Calculated properties

compound, symmetry, case, method, result
MgCdO2, "Pmmn, orthorhombic", -, r2SCAN shifted to the HSE06 gap, refractive index in the long-wavelength limit 1.99; ion-clamped dielectric constant 3.94; RI at 589 nm 2.05; long-wavelength birefringence 0.074; Δn at 589 nm 0.087; photon energy at which the direct absorption coefficient reaches 1 μm⁻¹ 3.37 eV
ScCu8In3, R3m, -, r2SCAN meta-GGA, calculated band gap 0.00 eV
AgHg2GaS4, "I-42m, tetragonal", -, r2SCAN meta-GGA, ion-clamped dielectric constant 7.98; ionic permittivity 9.64; refractive index n 2.83; optical birefringence 0.001; below-bandgap Fresnel reflectance 0.228; high-frequency polarizability α∞ 31.7 Å³ per formula unit
Mg2Pt2Ge, "C2/c, monoclinic", -, r2SCAN meta-GGA, σ_abs/V for a small spherical nanoparticle in water at λ = 400–700 nm 17 μm²/μm³; σ_abs/V for a small spherical nanoparticle in water at λ = 700–1350 nm 5.1 μm²/μm³
CdNi(SO4)2, "P-3m1, trigonal", -, r2SCAN+U shifted to the HSE06 gap, photon energy at which the direct absorption coefficient reaches 1 μm⁻¹ 5.49 eV; calculated absorption onset energy minus bandgap 0.33 eV; photon energy at which the direct absorption coefficient reaches 10 μm⁻¹ 5.76 eV; direct-transition absorption coefficient α(589 nm) 0.00 per μm; ideal solar conversion efficiency of a 0.5 micron thick PV cell without phonon-assisted absorption 0.0 %
ScZn11, "I4_1/amd, tetragonal", -, r2SCAN meta-GGA, Im ε_inter at ħω = 3 eV 24; Im ε_inter at ħω = 5 eV 3.9
Li2CeNpF8, "I-4, tetragonal", -, r2SCAN+U, shortest Li–F distance 1.89 Å; shortest Ce–F distance 2.38 Å; shortest Np–F distance 2.38 Å
HfIrAl2, Cmcm, "Au substituting for Ir, 1 in 8", r2SCAN meta-GGA, energy of substitution 0.87 eV
Sc3PtAg2, Cmmm, -, r2SCAN meta-GGA, product of resistivity and electron mean free path along the least favourable axis 15.2 ×10⁻¹⁶ Ω m²
TaNb2WSe8, "Imm2, orthorhombic", -, r2SCAN+rVV10, elastic stiffness constant C11 168 GPa; elastic stiffness constant C12 13.4 GPa; elastic stiffness constant C13 46.5 GPa; elastic stiffness constant C22 41.8 GPa; elastic stiffness constant C23 15.3 GPa; elastic stiffness constant C33 164 GPa
wurtz-stannite Cu2CdSiSe4(010)/hexagonal CdS(10-10) junction, -, -, r2SCAN+rVV10, W_sep 0.80 J/m^2; shortest film–substrate distance 2.25 Å; potential step due to the interface dipole -0.39 eV
SnSbF5, "Cc, monoclinic", -, r2SCAN meta-GGA, hydrostatic pressure coefficient of the energy gap 165 meV/GPa; calculated band gap volume deformation potential -1.98 eV; bulk modulus 12.0 GPa
ZnCd4SSe4, "Imm2, orthorhombic", -, r2SCAN meta-GGA, minimum optical phonon frequency ω_min at the Γ point (imaginary modes negative) 34.39 cm^-1
1T-hafnium disulphide, "P-3m1, trigonal", p-type carriers, HSE06 + spin-orbit coupling, peak relaxation-time-normalized power factor at 300 K 11 ×10¹⁰ W/(m K² s); peak relaxation-time-normalized power factor at 600 K 29 ×10¹⁰ W/(m K² s); peak relaxation-time-normalized power factor at 900 K 55 ×10¹⁰ W/(m K² s)
Tl3TbTm2Se6, "C2/m, monoclinic", -, r2SCAN+rVV10, shortest Tm–Se distance 2.82 Å; shortest Tb–Se distance 2.86 Å; shortest Tl–Se distance 3.27 Å
åkermanite-type Ba2MnGe2O7, -, T = 300 K, r2SCAN+U, 50% quantile of the κL-weighted phonon frequency distribution for a 100 nm grain size 47 cm^-1; 90% quantile of the κL-weighted phonon frequency distribution for a 100 nm grain size 302 cm^-1
CaRhPdGe2, I-4m2, -, r2SCAN meta-GGA, average QTAIM charge of Ca 1.44 e; average QTAIM charge of Rh -0.61 e; average QTAIM charge of Pd -0.57 e; average QTAIM charge of Ge -0.13 e
TaMnNiRh, I-4m2, -, r2SCAN meta-GGA, DOS within ~0.4 eV of EF 0.714 states/eV per atom; largest single-site spin moment (m_max) 3.254 μB
Sb4S5Cl2, "Pnma, orthorhombic", -, r2SCAN+rVV10, E_form -0.52 eV per atom
Cs2PoCl6, "Fm-3m, cubic", -, r2SCAN + spin-orbit coupling, r2SCAN Eg w/ SOC 2.48 eV
Ni2Si(P2O7)2, "C2/c, monoclinic", T = 300 K, r2SCAN+U, phonon frequency below which 50% of the heat is carried 65 cm^-1; phonon frequency below which 90% of the heat is carried 245 cm^-1
MgCdSe2, "P-4m2, tetragonal", biaxially strained by -3.6% in the (001) plane, TM, E_strain 9.450 meV atom⁻¹; average in-plane stress (tensile positive) -1.571 GPa
SrZnAsF, P4/nmm, -, r2SCAN meta-GGA, ab-plane effective electron mass 0.17 m_e; me*[001] 2.6 m_e
GeSi3, Pmma, "+2% uniaxial strain along [100], other dimensions held", GFN1-xTB (tight binding), E_strain 3.956 meV atom⁻¹; uniaxial normal stress (compression negative) 2.750 GPa